According to r²SCAN, PrGdCu₂O₂S₂ (P4mm) has a conduction-band effective mass parallel to the ab plane of 0.36 m₀ and an effective mass of electrons along the crystallographic c axis of 0.62 m₀.
According to r2SCAN+rVV10, C₁₁H₁₂N₂O (P2₁) has a Pugh's ratio B/G of 2.50, a compressional wave velocity of 3.79 km/s, a transverse sound velocity of 1.93 km/s, an average speed of sound of 2.17 km/s, a θD of 313 K and a lower limit of lattice thermal conductivity of 1.0 W/mK.
At the r2SCAN+rVV10 level, the (0001) surface of RbAlMo2O8 (P-3m1) (against: CdTe) shows an E_vac − E_VBM (semilocal DFT) of 6.43 eV and a depth of the conduction band minimum below the vacuum level in semilocal DFT of 2.09 eV.
At the rVV10 level, a sheet of PdV2S2Se4 (C2/m) (1 layer) shows a cleavage energy of 0.50 J m-2.
According to PET-OMat-S (machine-learned potential), Ba2CuO3 (Immm) (+2.4% biaxial strain in the (001) plane) has an E_strained − E_unstrained of 7.747 meV atom⁻¹ and an average in-plane stress (tensile positive) of 2.815 GPa.
At the r2SCAN+rVV10 level, C₁₂H₄Cl₄O₂ (P1̄) shows an energy above the convex hull of 295 meV atom⁻¹, a cohesive energy per atom of 5.25 eV per atom and a mass density of 1.86 g/cm3.
According to r2SCAN+rVV10, C₁₂H₁₇BrO₂ (P1̄) has a mean atoms-in-molecules (AIM) charge on C of 0.16 e, a mean atoms-in-molecules (AIM) charge on H of 0.03 e, a mean atoms-in-molecules (AIM) charge on O of -1.20 e and a mean atoms-in-molecules (AIM) charge on Br of -0.15 e.
At the r2SCAN with HSE06 band edges level, V_Se in ZnAlPSe (R3m) (remark: further charges may be stable) shows a transition level (2+/0) above Ev of 1.21 eV, a transition level (2+/0) below Ec of 1.70 eV, an acceptor level (0/-) above Ev of 2.33 eV, an acceptor level (0/-) below Ec of 0.58 eV, a double acceptor level (-/2-) above Ev of 2.35 eV and a double acceptor level (-/2-) below Ec of 0.56 eV.
According to r²SCAN, PbCd₂F₈ (I4̄2m) has an energy above the convex hull of 19 meV atom⁻¹, a cohesive energy per atom of 3.38 eV per atom, a mass density of 6.39 g/cm3 and an E_form (SOC) of -2.263 eV per atom.
According to r²SCAN, Na2Ba2In (P4/mbm) has a current spin polarisation (positive for majority spin) of 0.00 %, an ωp,min over all directions of 1.96 eV, a maximum plasma frequency over all directions of 2.04 eV, an electron mean free path–resistivity product λρ_0 of 33.6 10⁻¹⁶ Ω m², a resistivity times electron mean free path along the axis where the product is smallest of 30.7 10⁻¹⁶ Ω m² and a ρλ along the worst axis of 35.2 10⁻¹⁶ Ω m².
At the r²SCAN level, Rb₃VO(CO₃)(O₂)₂ (Cm) shows a hydrostatic pressure coefficient of the energy gap of 19.7 meV/GPa, a calculated band gap volume deformation potential of -0.56 eV, a calculated aV (lowest direct gap) of -0.78 eV and a bulk modulus of 28.3 GPa.
At the PBEsol+DMFT at 600 K with a fixed double counting, paramagnetic level, MnFe₁₁B₆ (Fmm2) (double counting: fixed, bands: pbesol, kelvin: 600) shows an Eg (DMFT, paramagnetic) of 0.0 eV, a DMFT quasiparticle mass enhancement m*/mb of 2.45, a DMFT electronic specific heat coefficient per formula unit of 252.0 mJ/(mol K²), a long-lived local magnetic moment (DMFT) of 1.38 Bohr magnetons and a DMFT instantaneous local magnetic moment of 2.38 Bohr magnetons.